Computed values

[LAK] downeyite (SeO₂): unit cell volume (24 atoms) = 371.5 Å³
[DFT-r2SCAN] Hf₂Mn₄Ga₃C₃ [Cmcm]: volume of the unit cell (48 atoms) = 601.9 Å³, volume per atom = 12.54 Å³
[DFT-r2SCAN] BaSrCa₂Li [P4/mmm]: volume of the conventional unit cell = 241.3 Å³, number of formula units Z = 1
[r2SCAN+D3(BJ)] Ca₂Al₂S₅ [P3̄m1]: unit cell volume = 199.7 Å³, number of formula units Z = 1
[DFT-r2SCAN] Ti3AlC4 [Pm-3m]: unit cell volume (8 atoms) = 80.32 Å³, volume per atom = 10.04 Å³
[SCAN] Cs2Ca2SbBi [P4mm]: volume of the conventional unit cell = 266.7 Å³, number of formula units Z = 1
[DFT-PBE] Ti₃PtSi₄ [P2₁/m]: volume of the conventional unit cell = 240.0 Å³, number of formula units Z = 2
[vdW-DF3-opt2] Zn2HfO4 [Fd-3m]: unit-cell volume (56 atoms) = 657.9 Å³, volume per atom = 11.75 Å³
[DFT (LDA)] TaRu₃In₂ [P4/mmm]: unit-cell volume (6 atoms) = 93.82 Å³
[DFT-r2SCAN] KGd₂CuS₄ [Cmcm]: volume of the unit cell = 745.9 Å³, number of formula units Z = 4
[HSE06+D3] SrCaPb [Pnma]: unit cell volume = 402.1 Å³, number of atoms in the cell = 12, volume per atom = 33.51 Å³
[r2SCAN+rVV10] GaSiAsO₅ [C2/c]: unit cell volume = 839.0 Å³, number of atoms in the cell = 64
[r2SCAN+rVV10] RuNi₇Ge₄ [P3̄m1]: unit cell volume (Z = 1) = 140.0 Å³
[DFT-PBEsol] CdAg₅ [F4̄3m]: volume of the conventional unit cell (Z = 4) = 440.2 Å³
[DFT-r2SCAN] Hf₂Pd₂Hg [P4/mbm]: unit cell volume (10 atoms) = 187.1 Å³
[DFT-r2SCAN] Heusler ScPt₂Sn: conventional cell volume (16 atoms) = 283.5 Å³, volume per atom = 17.72 Å³
[DFT-PBEsol] SrZnO2 [Pnma]: cell volume V (Z = 4) = 217.8 Å³, volume per atom = 13.62 Å³
[DFT-r2SCAN] Na₂GeCl₄ [Cmmm]: unit cell volume (14 atoms) = 353.2 Å³, volume per atom = 25.23 Å³
[DFT-PBEsol] TiTaGe [P4/nmm]: unit cell volume (6 atoms) = 100.2 Å³
[DFT-PBE] Ge₃Pb₂C₃ [P3m1]: unit cell volume = 140.7 Å³, number of atoms in the cell = 8
[DFT-r2SCAN] NdMn₂Si₂ [I4/mmm]: cell volume V (10 atoms) = 177.8 Å³
[r2SCAN+rVV10] Bi₂InTe₄ [R3̄m]: unit cell volume (hexagonal axes, 21 atoms) = 701.6 Å³
[MS-B86bl] AgBiOTe [P4/nmm]: cell volume = 169.1 Å³, number of atoms in the cell = 8
[MACE-MPA-0 (machine-learned potential)] CuAgCdGeSTe₃ [P1]: volume of the conventional unit cell (8 atoms) = 231.5 Å³
[r2SCAN+rVV10] NaSbSe2 [C2/c]: unit cell volume (Z = 4) = 422.7 Å³
[DFT-r2SCAN] Fe₄CoSn₄ [I4/m]: cell volume V = 333.7 Å³, number of atoms in the cell = 18
[r2SCAN0] BaTiSi₃O₉ [P6̄c2]: unit cell volume = 369.6 Å³, number of atoms in the cell = 28
[DFT-HSE06] NaCl-type ZnTe: volume of the conventional unit cell (8 atoms) = 188.7 Å³, volume per atom = 23.59 Å³
[DFT-r2SCAN] Sr2Al2O5 [Ima2]: unit cell volume (36 atoms) = 447.1 Å³
[DFT-PBEsol] Ti₂W [I4/mmm]: cell volume = 96.37 Å³, number of formula units Z = 2
[r2SCAN+U] TbMnWO₆ [P2₁/c]: cell volume V (36 atoms) = 421.2 Å³
[SevenNet-0 (machine-learned potential)] alpha-BeSO₄: volume of the unit cell = 146.9 Å³, number of formula units Z = 2